r²SCAN predicts that CaY2F8 (space group No. 12) has a DOS effective mass md* of the conduction band of 1.1 m0, a NC (300 K) of 2.8e+19 per cm³, an energy offset of the second conduction band from the first of 0.72 eV, a hole effective mass of 5.7 m0, a mdh* of 10 m0 and a VB effective density of states at 300 K of 8.5e+20 per cm³.

r2SCAN with HSE06 band edges gives N substituting for O in Sr2Hf3O8 (space group No. 12) (site 4i at 0.1 0 0.41) (remark: further charges may be stable) a number of unpaired electrons per defect of charge +3 of 0.00, a number of unpaired electrons per defect of charge +2 of 1, a number of unpaired electrons per defect of charge 0 of 1 and a number of unpaired electrons per defect of charge -1 of 0.00.